Q: What does r2SCAN+rVV10 shifted to the HSE06 gap give for rubidium gold chloride (Rb$_{4}$AuCl$_{3}$) (Cmmm)?
A: The refractive index at 589 nm (along a) is 1.76, the refractive index at 589 nm (along b) is 1.76 and the refractive index at 589 nm (along c) is 1.78.

Q: What does r2SCAN+rVV10 shifted to the HSE06 gap give for C$_{13}$H$_{13}$ClCuN$_{2}$O$_{2}$ (P$\bar{1}$)?
A: The refractive index at 589 nm (at 21° from a) is 1.67, the refractive index at 589 nm (at 47° from c) is 2.04 and the refractive index at 589 nm (at 38° from b) is 2.68.

Q: What does r2SCAN+rVV10 shifted to the HSE06 gap give for SrHfTe3 (C2/m)?
A: The refractive index at 589 nm (nearly perpendicular to the ab plane) is 3.39, the refractive index at 589 nm (along b) is 4.36 and the refractive index at 589 nm (at 4° from a) is 4.67.

Task: estimate the r2SCAN+rVV10 shifted to the HSE06 gap result for Ca5GeSb2 (Pnma).
Answer: refractive index at 589 nm (along a) 4.10, refractive index at 589 nm (along b) 4.11 and refractive index at 589 nm (along c) 4.44

Q: What does r2SCAN+U+rVV10 shifted to the HSE06 gap give for sodium chromium chloride (Na$_{2}$Cr$_{3}$Cl$_{8}$) (C2/m)?
A: The refractive index at 589 nm (at 40° from c) is 1.70, the refractive index at 589 nm (at 25° from a) is 1.75 and the refractive index at 589 nm (along b) is 1.77.

Task: estimate the r2SCAN+rVV10 shifted to the HSE06 gap result for C$_{3}$H$_{5}$AgOS$_{2}$ (P2$_{1}$/c).
Answer: refractive index at 589 nm (at 34° from c) 1.93, refractive index at 589 nm (at 48° from a) 2.13 and refractive index at 589 nm (along b) 2.48

Q: What does r2SCAN shifted to the HSE06 gap give for ThB12H12 (Cc)?
A: The refractive index at 589 nm (at 7° from c) is 1.39, the refractive index at 589 nm (nearly perpendicular to the bc plane) is 1.61 and the refractive index at 589 nm (along b) is 1.64.

Task: estimate the r2SCAN shifted to the HSE06 gap+SOC result for the Cs-Au-Hg compound Cs$_{2}$Au$_{2}$Hg (C2/c).
Answer: refractive index at 589 nm (at 31° from a) 2.45, refractive index at 589 nm (along b) 2.19 and refractive index at 589 nm (at 12° from c) 2.99

Q: What does r2SCAN+U shifted to the HSE06 gap give for bismuth manganese titanium oxide (Bi$_{2}$MnTiO$_{6}$) (Pm)?
A: The refractive index at 589 nm (at 21° from a) is 2.27, the refractive index at 589 nm (along b) is 2.35 and the refractive index at 589 nm (at 24° from c) is 2.37.

Q: What does r2SCAN shifted to the HSE06 gap give for Na3Y2MnS6 (C2/m)?
A: The refractive index at 589 nm (along b) is 2.37, the refractive index at 589 nm (nearly perpendicular to the ab plane) is 2.36 and the refractive index at 589 nm (at 4° from a) is 2.76.

Task: estimate the r2SCAN shifted to the HSE06 gap result for Li$_{2}$DySbS$_{4}$ (P2/m).
Answer: refractive index at 589 nm (nearly perpendicular to the bc plane) 2.92, refractive index at 589 nm (along b) 3.19 and refractive index at 589 nm (at 7° from c) 3.21

Q: What does r2SCAN+rVV10 shifted to the HSE06 gap give for thallium manganese zirconium selenide (Tl$_{2}$MnZr$_{2}$Se$_{6}$) (C2/m)?
A: The refractive index at 589 nm (nearly perpendicular to the ac plane) is 3.22, the refractive index at 589 nm (at 52° from a) is 3.49 and the refractive index at 589 nm (at 36° from c) is 3.64.

Q: What does r2SCAN+rVV10 shifted to the HSE06 gap give for ordered GeTe$_{0.875}$Se$_{0.125}$ (R3m)?
A: The refractive index at 589 nm (across c) is 5.59 and the refractive index at 589 nm (along c) is 6.21.

Q: What does r2SCAN shifted to the HSE06 gap give for Li2LaAcF8 (I-4)?
A: The refractive index at 589 nm (across c) is 1.49 and the refractive index at 589 nm (along c) is 1.51.

Q: What does r2SCAN+rVV10 shifted to the HSE06 gap give for NaGa(NH2)4 (P21/c)?
A: The refractive index at 589 nm (along b) is 1.59, the refractive index at 589 nm (at 17° from c) is 1.61 and the refractive index at 589 nm (at 12° from a) is 1.62.

Q: What does r2SCAN+rVV10 shifted to the HSE06 gap give for Tl2CdBr8 (C2/m)?
A: The refractive index at 589 nm (along b) is 2.17, the refractive index at 589 nm (perpendicular to the ab plane) is 2.25 and the refractive index at 589 nm (along a) is 2.33.